Simulation summary

VRe7 [P4/mmm] by OFR2 => volume of the unit cell (Z = 1) 115.6 Å³, volume per atom 14.45 Å³
WNb2Co [No. 166] by DFT (r2SCAN) => volume of the unit cell (hexagonal axes, Z = 3) 192.7 Å³, volume per atom 16.06 Å³
BeZn2Se3 [No. 44] by optPBE-vdW => volume of the unit cell (12 atoms) 259.7 Å³
PbCdTe2 [No. 160] by DFT (LDA) => volume of the unit cell (hexagonal axes) 418.5 Å³, number of atoms in the cell 12, volume per atom 34.87 Å³